Calculations on the (101) surface of NdScSb (I4/mmm) (ending in Sb over Sc) with r²SCAN+rVV10 yield a work function of 3.97 eV.
Calculations on KSeO2H (P21/m) (on the lattice of KSeO2F) with DFT (r2SCAN) (remark: without LO-TO splitting) yield a highest zone-center phonon frequency of 1953 cm⁻¹.
With diffusion Monte Carlo on cohesion (with LDA's fixed nodes, against r²SCAN+rVV10), we obtain for monoclinic ordered Sr1.25Ca0.75Si (Pm, No. 6) a correction by diffusion Monte Carlo to the cohesive energy of -0.33 eV per atom.
With r²SCAN+rVV10, we obtain for Y4PTeSe2 (P2/m) (remark: metallic, and in good metals electrons carry most of the heat) a bulk over shear modulus of 1.68, a longitudinal sound speed of 5.04 km/s, a transverse sound speed of 2.90 km/s, a mean sound speed of 3.22 km/s, a Debye temperature of 329 K and a minimum lattice thermal conductivity of 0.71 W/(m K).
With DFT (PBEsol), we obtain for a neutral B interstitial in SrAg3Se3 (R-3) (28-atom cell) a density of states within about 0.4 eV of the Fermi level of 0.306 states/eV per atom.
Calculations on tetragonal AgCuHgPbTe4 (I-4, No. 82) with PET-OMat-S (machine-learned potential) yield a lowest optical phonon at the zone centre (negative if imaginary) of 30.60 cm⁻¹.
With DFT (r2SCAN), we obtain for La2Cu3Sn (Fmmm) an interband ε2 (3 eV) of 8.1 and an interband ε2 (5 eV) of 8.2.
Calculations on trigonal CsScVI6 (P312, No. 149) with r²SCAN+U+rVV10 yield a Curie Weiss temperature of 4.2 K.
With r²SCAN+rVV10 and r²SCAN, we obtain for orthorhombic ordered Hg0.5Zn0.5Te (Pmn21, No. 31) (remark: signs depend on the cell's orientation) a piezoelectric stress coefficient (e15) of 0.07 C/m², a piezoelectric stress coefficient (e24) of 0.09 C/m², a piezoelectric stress coefficient (e31) of 0.10 C/m², a piezoelectric stress coefficient (e32) of 0.06 C/m² and a piezoelectric stress coefficient (e33) of -0.01 C/m².
Calculations on Sc2Pd2Zn (Immm) with DFT (r2SCAN) yield an elastic constant (C11) of 177 GPa, an elastic constant (C12) of 99.5 GPa, an elastic constant (C13) of 81.7 GPa, an elastic constant (C22) of 209 GPa, an elastic constant (C23) of 63.5 GPa and an elastic constant (C33) of 164 GPa.
Calculations on a (10-10)-oriented hexagonal LaCo4B surface (P6/mmm, No. 191) with DFT (r2SCAN) yield a surface energy of 1.69 J/m².
With r²SCAN+rVV10, we obtain for CsRuCl6 (R-3m) a Neel temperature of 61 K, a mean field temperature of 82 K, a Curie Weiss temperature of -82 K, a magnon bandwidth of 14 meV and a fastest magnon speed of 8.2 km/s.
Calculations on monoclinic ordered FeSe0.5S1.5 (Pm, No. 6) with DFT (r2SCAN) yield a hole mass (at 20° from a) of 0.58 m_e, a hole mass (at 20° from the normal to the ab plane) of 1.4 m_e and a hole mass (along b) of 1.8 m_e.
Calculations on tetragonal Cs4TaSb3N8 (P-4, No. 81) with B3LYP yield a calculated smallest direct gap of 3.088 eV.
Calculations on rhombohedral CaIn(BO3)2 (R-3, No. 148) with DFT (r2SCAN) yield a nearest neighbours (B–O) of 1.37 Å, a nearest neighbours (In–O) of 2.16 Å and a nearest neighbours (Ca–O) of 2.36 Å.
With r²SCAN with HSE06 band edges, we obtain for a N atom occupying a Se lattice site (N_Se) in orthorhombic PtSnSe (Pca21, No. 29) (at the chemical potential limit most favorable to the defect) a formation energy with Fermi level at valence band top (charge +2) of 5.09 eV, a formation energy with Fermi level at valence band top (charge +1) of 4.76 eV, a formation energy with Fermi level at valence band top (charge 0) of 4.30 eV and a formation energy with Fermi level at valence band top (charge -1) of 4.69 eV.
With DFT (r2SCAN), we obtain for tetragonal SmPaGe2O8 (I-4m2, No. 119) a distance to the next valence band of 0.00 eV.
With DFT (PBEsol), we obtain for tetragonal ZrVW2 (P4/mmm, No. 123) a lowest optical phonon at the zone centre (negative if imaginary) of 91.24 cm⁻¹, a resistivity from phonons at 300 K (in the basal plane) of 19.43 μΩ cm, a resistivity from phonons at 300 K (along c) of 30.57 μΩ cm, an electron-phonon coupling constant λ of 0.963 and an electrons' mean free path at 300 K of 3.048 nm.
Calculations on monoclinic RuO(SO4) (C2/c, No. 15) with DFT (r2SCAN) yield a bulk over shear modulus of 1.38, a longitudinal sound speed of 6.30 km/s, a transverse sound speed of 3.83 km/s, a mean sound speed of 4.23 km/s, a Debye temperature of 557 K and a minimum lattice thermal conductivity of 1.5 W/(m K).
With DFT (r2SCAN), we obtain for orthorhombic Tb3Co3Ga (Cmcm, No. 63) a resistivity times mean free path along worst axis of 39.3 ×10⁻¹⁶ Ω m² and a spin polarisation of current of 21 %.
With DFT (r2SCAN), we obtain for Ca2AgAl2 (C2/m) a bulk modulus of 48 GPa.
With DFT (r2SCAN), we obtain for monoclinic Ni2PdPt8 (C2/m, No. 12) a formation energy of -0.07 eV per atom.
Calculations on r-boron nitride (4.5 GPa) with HSE06+BSE yield a binding energy of the lowest direct exciton of 0.728 eV, an energy of the lowest bright exciton of 5.334 eV and a refractive index at 589 nm with excitons of 2.259. Experiment gives BN (hBN, P63/mmc) at ambient pressure an exciton binding energy of 149 meV (single crystal, optical absorption and cathodoluminescence). Experiment gives BN (phase not stated) at ambient pressure a refractive index of 2.117 (at 589 nm, cation coordination 4, mean if anisotropic).
With DFT (r2SCAN), we obtain for Mg2HgCdS4 (I-42m) a largest longitudinal e of 0.41 C/m², a largest longitudinal d of 7.6 pC/N, a largest shear d of 13.3 pC/N, a size of hydrostatic d of 0.0 pC/N, a largest longitudinal g of 86.6 mV m/N and a largest thickness coupling k2 of 2.1 %.
With DFT (r2SCAN), we obtain for orthorhombic TiNb2Si6 (C222, No. 21) a formation energy of -0.54 eV per atom.
Calculations on tetragonal RbNaMgTe2 (I-4m2, No. 119) with r²SCAN+rVV10 yield a volume of 34.2 Å³ per atom.
Calculations on orthorhombic Pd2CrSe2 (Ibam, No. 72) with DFT (r2SCAN) yield a mean Bader charge (Pd) of 0.03 e, a mean Bader charge (Cr) of 0.94 e and a mean Bader charge (Se) of -0.50 e.
With DFT (r2SCAN), we obtain for orthorhombic ZrCuAl (Imma, No. 74) a mean Bader basin volume (Zr) of 16.3 Å³, a mean Bader basin volume (Cu) of 18.3 Å³ and a mean Bader basin volume (Al) of 14.1 Å³.
With DFT (r2SCAN), we obtain for monoclinic Hf2Ta2C3 (C2/m, No. 12) an elastic constant (C11) of 443 GPa, an elastic constant (C12) of 140 GPa, an elastic constant (C13) of 142 GPa, an elastic constant (C22) of 454 GPa, an elastic constant (C23) of 115 GPa and an elastic constant (C33) of 444 GPa.
With DFT (r2SCAN), we obtain for orthorhombic La3Cu4Sn2Ge2 (Immm, No. 71) an electrons per atom (filled shells, Ge 4p) of 3.0 and a band centre from the Fermi level (filled shells, Ge 4p) of -2.33 eV.
With DFT (PBEsol), we obtain for Mg5Cu3 (Cmmm) (remark: without LO-TO splitting) a highest zone-center phonon frequency of 368 cm⁻¹.
With DFT (r2SCAN), we obtain for tetragonal Cu2AuSnSe4 (I-42m, No. 121) a plasma frequency of 2.78 eV, a rms Fermi velocity of 3.72 ×10⁵ m/s, a resistivity times mean free path of 24.7 ×10⁻¹⁶ Ω m², a lowest plasma frequency of 2.76 eV, a highest plasma frequency of 2.82 eV and a resistivity times mean free path along best axis of 24.1 ×10⁻¹⁶ Ω m².